First-principles data

| Formula | Symmetry | Method | Assured m*$_{DOS}$,h (HSE06) [m_e] |
|---|---|---|---|
| orthorhombic TlSn$_{2}$Br$_{5}$ | Pna2$_{1}$, orthorhombic | DFT-HSE06 | 1.82 |